First-principles data

We ran the filling of voids (the only filling that fitted) on V3Mn2Si3 (#193) (element: N) and found that its moles of N atoms taken up per mole of host formula units is 1.